Calculated properties

Crystal & Symmetry & measured & Method & Result \\
\hline
AlB2-type VB2 & P6/mmm & bulk modulus 286 GPa & r2SCAN & bulk modulus 297 GPa \\
Li$_6$PuZr$_2$N$_6$ & P$\bar{3}$1m, No. 162 & - & r2SCAN & largest atomic moment 3.56 μB; magnetisation 0.00 T; lead of parallel spins over the best other order -7 meV per magnetic atom \\